CaNb2O3(PO4)2 in C2/c
functional: r2SCAN
strongest IR peak position: 783 cm-1
absolute infrared intensity of the most intense band: 3940 km/mol
IR intensity summed over all modes: 27477 km/mol
maximum polar LO phonon wavenumber: 1196 cm-1

C$_2$H$_2$N$_8$O$_3$Pb in C2/c
functional: r2SCAN+rVV10 and r2SCAN
strongest IR peak position: 3529 cm-1
absolute infrared intensity of the most intense band: 1296 km/mol
IR intensity summed over all modes: 5527 km/mol
maximum polar LO phonon wavenumber: 3542 cm-1

InCu$_2$BiSe$_4$ in I$\bar{4}$2m
functional: r2SCAN+rVV10 and r2SCAN
strongest IR peak position: 149 cm-1
absolute infrared intensity of the most intense band: 376 km/mol
IR intensity summed over all modes: 1076 km/mol
maximum polar LO phonon wavenumber: 213 cm-1

Ca$_2$SrBN$_3$ in P4/mmm
functional: r2SCAN
strongest IR peak position: 1706 cm-1
absolute infrared intensity of the most intense band: 2312 km/mol
IR intensity summed over all modes: 7105 km/mol
maximum polar LO phonon wavenumber: 1758 cm-1

In$_4$ZnP$_4$S in R3m
functional: r2SCAN+rVV10 and r2SCAN
strongest IR peak position: 314 cm-1
absolute infrared intensity of the most intense band: 1564 km/mol
IR intensity summed over all modes: 3692 km/mol
maximum polar LO phonon wavenumber: 366 cm-1

Nb$_2$P$_4$O$_{15}$ in P2$_1$
functional: r2SCAN
strongest IR peak position: 1073 cm-1
absolute infrared intensity of the most intense band: 3702 km/mol
IR intensity summed over all modes: 23450 km/mol
maximum polar LO phonon wavenumber: 1317 cm-1

FeZnCa$_2$Si$_4$O$_{12}$ in C2
functional: r2SCAN+U and HSE06
strongest IR peak position: 863 cm-1
absolute infrared intensity of the most intense band: 2146 km/mol
IR intensity summed over all modes: 14202 km/mol
maximum polar LO phonon wavenumber: 1130 cm-1

TbSeO$_3$Cl in Pnma
functional: r2SCAN
strongest IR peak position: 652 cm-1
absolute infrared intensity of the most intense band: 1027 km/mol
IR intensity summed over all modes: 3560 km/mol
maximum polar LO phonon wavenumber: 908 cm-1

HgCuSeCl in Pbam
functional: r2SCAN
strongest IR peak position: 261 cm-1
absolute infrared intensity of the most intense band: 82.7 km/mol
IR intensity summed over all modes: 395 km/mol
maximum polar LO phonon wavenumber: 279 cm-1

La$_2$CN$_3$Cl in Cmmm
functional: r2SCAN
strongest IR peak position: 2091 cm-1
absolute infrared intensity of the most intense band: 3823 km/mol
IR intensity summed over all modes: 10799 km/mol
maximum polar LO phonon wavenumber: 2164 cm-1

FeTi$_3$Sn$_2$P$_6$O$_{24}$ in P1
functional: r2SCAN+U and HSE06
strongest IR peak position: 987 cm-1
absolute infrared intensity of the most intense band: 3410 km/mol
IR intensity summed over all modes: 48550 km/mol
maximum polar LO phonon wavenumber: 1258 cm-1

rhombohedral cobalt zirconium hexafluoride in R$\bar{3}$
functional: r2SCAN+U and HSE06
strongest IR peak position: 500 cm-1
absolute infrared intensity of the most intense band: 1450 km/mol
IR intensity summed over all modes: 2946 km/mol
maximum polar LO phonon wavenumber: 644 cm-1